DFT results

[PET-OMat-S (machine-learned potential)] SnRb2Cl4 in No. 12 (remark: doubtful: it relaxed to a cell whose proportions differ from the given one's by over 8%): enthalpy of formation = -1.72 eV atom⁻¹
[r2SCAN+rVV10 with HSE06 band edges] C3H3InO6 in No. 173, zinc-on-indium substitution (remark: further charges may be stable): transition level ε(−/0) measured from the VBM = 2.24 eV, transition level ε(−/0) measured down from the CBM = 4.56 eV
[BLYP] PtIrSr2Si2 in No. 115: C33 = 23.66 GPa, C44 = 25.23 GPa, Poisson's ratio from the Hill-averaged bulk and shear moduli = 0.174, vL (polycrystal) = 3.204 km/s, isotropic aggregate VS = 2.014 km/s, Debye temperature ΘD from the average sound velocity = 225.3 K
[r2SCAN+U] CrLi6Br8 in No. 139: total magnetic moment per atom = 0.27 μB per atom
[r2SCAN+rVV10] Al2Se2S in No. 12: energy above the convex hull = 58 meV/atom, cohesive energy = 4.22 eV atom⁻¹, density = 3.57 g/cm3
[r2SCAN+rVV10] Cs2TlScI6 in R-3: I quadrupolar coupling constant CQ (absolute value) = 367 MHz, frequency of the uppermost I NQR line = 110 MHz
[DFT-r2SCAN] LaPt2 contact on InGaP2(110): specific interfacial energy = 0.19 J/m2
[r2SCAN+rVV10 shifted to the HSE06 gap] C30H16CuN6O2 in P-1: calculated absorption onset relative to the band gap = 0.03 eV, α_dir(589 nm) = 8.1 per μm, ideal solar cell efficiency for a 0.5 μm thick absorber with direct absorption only = 15.2 %
[DFT-r2SCAN] Nb5ZrC5 in No. 12, single fluorine impurity atom: solution energy of F on the C site = -3.73 eV, ΔH_sol(F on C site) at saturation = 1.10 eV, change in supercell volume on replacing one carbon atom with fluorine = 3.8 Å³
[DD-RSH-CAM] AgZn2InS4 in I-42m, Al on Zn's site: transition level ε(0/+) measured from the VBM = 2.72 eV, transition level ε(0/+) measured down from the CBM = 0.03 eV
[DFT-r2SCAN] Cs5RbAu6 in Immm: energy above the convex hull = 11 meV/atom, cohesive energy = 2.41 eV atom⁻¹, density = 6.98 g/cm3, formation enthalpy with spin-orbit coupling = -0.287 eV atom⁻¹
[r2SCAN+rVV10] RuO2(110)–Sc(0001) interface (remark: this method failed its lab check): separation work = 6.50 J/m2, work of adhesion (lesser of the work of separation and twice the metal surface energy) = 3.00 J/m2, equilibrium contact angle = 0 °
[r2SCAN+U] InNiF6 in No. 2, at 300 K: third- to second-order force ratio F3/F2 in percent at classical thermal displacements = 20, four-phonon percentage of the total scattering rate of heat-carrying phonons = 10, coherences' conductivity κC as a percentage of total lattice thermal conductivity = 6
[r2SCAN+U] VTaMnO6 in No. 163: electron effective mass for density of states calculations = 12 m0, conduction-band effective DOS at 300 K = 9.9e+20 cm^-3, gap to the next-higher conduction band in the same spin channel = 0.05 eV, hole effective mass = 3.2 m0, hole density-of-states effective mass = 9.6 m0, effective density of states at the valence band edge at 300 K = 7.5e+20 cm^-3
[DFT-r2SCAN] RuScSb in No. 189: Sb 5p electron count per atom (filled states) = 3.6, occupied Sb 5p band centre relative to EF = -3.98 eV
[DFT-r2SCAN] LaGe in No. 63: enthalpy of formation = -0.93 eV atom⁻¹